DFT results

PBEsol run on Sn₂AgCuSc₂S₆ in Cm, no. 8 finished: unit-cell volume (Z = 2) = 489.8 Å³, volume per atom = 20.41 Å³
PBEsol run on TaRuPt4 in F-43m finished: unit-cell volume (Z = 4) = 379.6 Å³
MS-B86bl run on Ba2SrAl2SnO9 in P-3m1 finished: unit-cell volume = 190.3 Å³, number of atoms in the cell = 15, volume per atom = 12.69 Å³
HSEsol run on In₂Zr₃Lu in P3̄m1, no. 164 finished: unit-cell volume = 135.4 Å³, number of atoms in the cell = 6, volume per atom = 22.56 Å³
HSE06 run on Ga₂S₂Te in I4₁md, no. 109 (remark: doubtful: the cell may not be fully relaxed) finished: unit-cell volume = 522.7 Å³, number of formula units Z = 4
r2SCAN run on Sn₂Ga₃RhLa₃ in P6̄2m, no. 189 finished: unit-cell volume (Z = 1) = 223.7 Å³
r2SCAN run on GaAg₂SbS₄ in Pmn2₁, no. 31 finished: unit-cell volume (Z = 2) = 370.6 Å³, volume per atom = 23.16 Å³
r2SCAN run on Al₂AsSb in P4̄m2, no. 115 finished: unit-cell volume = 104.2 Å³, number of formula units Z = 1
SevenNet-0 (machine-learned potential) run on Zr₂FeKO₆ in Amm2, no. 38 (remark: not the ground state) finished: unit-cell volume (20 atoms) = 294.8 Å³
PBE run on NdCo9Si4 in I4/mcm finished: unit-cell volume = 686.0 Å³, number of formula units Z = 4, volume per atom = 12.25 Å³
PET-OMat-S (machine-learned potential) run on CoMn₂B₂ in Cmmm, no. 65 finished: unit-cell volume = 89.73 Å³, number of atoms in the cell = 10, volume per atom = 8.973 Å³
r²SCAN+rVV10 run on Pd₃IrY₂ in R3̄m, no. 166 finished: unit-cell volume (hexagonal axes, Z = 3) = 326.8 Å³, volume per atom = 18.16 Å³
PBEsol run on ZnBa₂F₆ in P3̄m1, no. 164 finished: unit-cell volume = 128.2 Å³, number of formula units Z = 1
r2SCAN run on PdGaAs in F-43m finished: unit-cell volume = 216.5 Å³, number of formula units Z = 4
r2SCAN run on Zn₅Ir₆Nb in Cmmm, no. 65 finished: unit-cell volume (Z = 2) = 335.0 Å³
r2SCAN run on GaCsS₂ in I4/mcm, no. 140 finished: unit-cell volume = 451.1 Å³, number of atoms in the cell = 16
LDA run on TiSiSe in P4/nmm finished: unit-cell volume (Z = 2) = 92.22 Å³, volume per atom = 15.37 Å³
PBEsol+U run on V2MoO8 in Cmm2 finished: unit-cell volume = 283.3 Å³, number of atoms in the cell = 22
r²SCAN+D3(BJ) run on CaSrO4 in I422 finished: unit-cell volume = 149.3 Å³, number of formula units Z = 2
BLYP run on ZnCu₂SiS₂Se₂ in Fmm2, no. 42 finished: unit-cell volume (Z = 4) = 683.8 Å³
HSE06 run on GdCsO₂ in R3̄m, no. 166 finished: unit-cell volume (hexagonal axes) = 229.6 Å³, number of atoms in the cell = 12, volume per atom = 19.13 Å³
PET-OMAD-S (machine-learned potential) run on AuPdPtLa in Pmmm, no. 47 finished: unit-cell volume (Z = 1) = 76.56 Å³
PET-OMat-S (machine-learned potential) run on Be2Zn4Te3Se3 in Cm finished: unit-cell volume = 583.3 Å³, number of formula units Z = 2
MACE-MPA-0+D3(BJ) (machine-learned potential) run on HAlO₂ in Pmmn, no. 59 finished: unit-cell volume = 67.47 Å³, number of formula units Z = 2
r2SCAN run on La₅O₆ in C2/m, no. 12 finished: unit-cell volume = 402.8 Å³, number of atoms in the cell = 22
PBE run on GeSnO₂ in Cm, no. 8 finished: unit-cell volume = 137.0 Å³, number of formula units Z = 2
r²SCAN+rVV10 run on TaIrRuSe₆ in Cm, no. 8 finished: unit-cell volume (18 atoms) = 356.0 Å³
AM05 run on MgLiCl₂Br in P2₁/m, no. 11 finished: unit-cell volume (Z = 2) = 230.4 Å³
HSE06 run on GaBe₂CuSe₄ in I4̄, no. 82 finished: unit-cell volume (16 atoms) = 310.2 Å³
r2SCAN run on Ti₂N₂O in Cmc2₁, no. 36 finished: unit-cell volume (20 atoms) = 327.1 Å³
r2SCAN run on FeMoTa₄ in P3̄m1, no. 164 finished: unit-cell volume (Z = 1) = 99.18 Å³, volume per atom = 16.53 Å³
LDA run on Ca3AlGaAs4 in C2 finished: unit-cell volume (Z = 4) = 827.7 Å³, volume per atom = 22.99 Å³